DFT results

compound & symmetry & method & result \\
\hline
trigonal S1 Se1 Te1 Zn3 & P3m1, trigonal & LDA & cell volume (Z = 1) 137.2 Å³ \\
SiN & Pnnm, #58 & HSE06 & cell volume (8 atoms) 99.43 Å³ \\
C$_{2}$INO & P$\bar{1}$, #2 & r2SCAN+D3(BJ)-ATM & cell volume 214.5 Å³; number of atoms in the cell 10; volume per atom 21.45 Å³ \\
LaCo$_{3}$Pd$_{2}$ & Cmmm, #65 & PBEsol & cell volume 187.9 Å³; number of atoms in the cell 12 \\